At the DFT (r2SCAN) level, monoclinic AlScCaSiO6 (C2) shows an electron effective mass along the c axis of 2.9 m0, a conduction-band effective mass along the bc-plane normal of 6.9 m0 and an electron m* (∥ b) of 7.7 m0.